Computed values

| compound | symmetry | method | remark | result |
|---|---|---|---|---|
| iridium diboride | Pmmn | TM | - | unit-cell volume (6 atoms) 56.22 Å³ |
| Ba3In2O5Cl2 | I4/mmm | r2SCAN+rVV10 | - | unit-cell volume 447.8 Å³; number of formula units Z 2 |
| YMg3Zr4 | P4mm | DFT (r2SCAN) | - | unit-cell volume (Z = 1) 192.9 Å³; volume per atom 24.11 Å³ |
| BaMg2Sb2 | I4/mmm | MACE-MPA-0 (machine-learned potential) | - | unit-cell volume (Z = 2) 314.9 Å³ |
| Hf2Mn2Al3 | P6/mmm | PET-OMat-S (machine-learned potential) | not the ground state | unit-cell volume 114.2 Å³; number of formula units Z 1; volume per atom 16.31 Å³ |
| BaCu2O2 | I41/amd | DFT (r2SCAN) | - | unit-cell volume 329.4 Å³; number of atoms in the cell 20; volume per atom 16.47 Å³ |
| rock-salt sodium bromide | Fm-3m | DFT (r2SCAN) | - | unit-cell volume (Z = 4) 209.3 Å³; volume per atom 26.16 Å³ |
| SrYNI2 | C2/m | r2SCAN+rVV10 | - | unit-cell volume (Z = 4) 606.6 Å³; volume per atom 30.33 Å³ |
| VPdNi2Ge2 | P4mm | DFT (r2SCAN) | - | unit-cell volume 79.79 Å³; number of atoms in the cell 6 |
| α-bismuth trioxide | P21/c | MACE-MPA-0 (machine-learned potential) | - | unit-cell volume 344.7 Å³; number of formula units Z 4 |
| D022 NbPd3 | I4/mmm | MACE-MPA-0 (machine-learned potential) | - | unit-cell volume 125.6 Å³; number of atoms in the cell 8; volume per atom 15.70 Å³ |
| Ca2Ta6C7 | P-3m1 | DFT (r2SCAN) | - | unit-cell volume 194.6 Å³; number of formula units Z 1 |
| HfTa5C4 | C2/m | DFT (r2SCAN) | - | unit-cell volume (20 atoms) 262.4 Å³; volume per atom 13.12 Å³ |
| SrPbSO6 | P312 | DFT (PBEsol) | - | unit-cell volume (9 atoms) 120.3 Å³ |
| TlMnF3 | Pm-3m | hybrid DFT (HSE06) | - | unit-cell volume (Z = 1) 77.90 Å³ |
| Sc3RuGa2Zn3 | P-62m | r2SCAN+SOC | - | unit-cell volume 155.5 Å³; number of formula units Z 1; volume per atom 17.27 Å³ |
| ScZrSn2 | P2/c | DFT (r2SCAN) | - | unit-cell volume (16 atoms) 374.6 Å³ |
| ScGaN2 | P3m1 | DFT (PBEsol) | - | unit-cell volume 102.2 Å³; number of formula units Z 2 |
| Co2PtCu | P4mm | DFT (r2SCAN) | - | unit-cell volume 49.14 Å³; number of formula units Z 1; volume per atom 12.28 Å³ |
| AgCu2Al | Ama2 | DFT (r2SCAN) | - | unit-cell volume (16 atoms) 218.5 Å³; volume per atom 13.66 Å³ |
| LiAsSe2 | Cc | rev-vdW-DF2 | - | unit-cell volume (Z = 4) 344.2 Å³; volume per atom 21.51 Å³ |
| Pb2SeTe | Pmm2 | hybrid DFT (HSE06) | - | unit-cell volume 130.5 Å³; number of formula units Z 1 |
| Li2RaSnSe4 | I-42m | hybrid DFT (HSE06) | - | unit-cell volume 450.3 Å³; number of atoms in the cell 16 |
| Ca3Pd15Bi2 | P63/mmc | DFT (r2SCAN) | - | unit-cell volume 686.8 Å³; number of formula units Z 2 |